Simulation summary

half-Heusler YNiSb / r2SCAN meta-GGA / Fröhlich polaron constant α of conduction electrons 0.210 / polaronic binding energy of a conduction electron 5.3 meV / Fröhlich polaron coupling constant for holes 0.125 / polaron binding energy for holes 3.1 meV / m* (hole polaron) 0.34 m0 / average LO phonon energy 25 meV
rhombohedral Ba2BiNbO6 (R-3, rhombohedral) / r2SCAN meta-GGA / Fröhlich polaron constant α of conduction electrons 2.06 / polaronic binding energy of a conduction electron 146 meV / conduction-band polaron mass 0.92 m0 / average LO phonon energy 69 meV
Ba3ZnTiWO9 (P63mc) / r2SCAN meta-GGA / Fröhlich polaron constant α of conduction electrons 3.68 / polaronic binding energy of a conduction electron 221 meV / conduction-band polaron mass 3.5 m0 / Fröhlich polaron coupling constant for holes 5.19 / polaron binding energy for holes 320 meV / m* (hole polaron) 15 m0
α-TeO2 (P41212, tetragonal) / r2SCAN meta-GGA / Fröhlich polaron constant α of conduction electrons 2.52 / polaronic binding energy of a conduction electron 151 meV / conduction-band polaron mass 1.8 m0 / Fröhlich polaron coupling constant for holes 3.85 / polaron binding energy for holes 237 meV / m* (hole polaron) 6.7 m0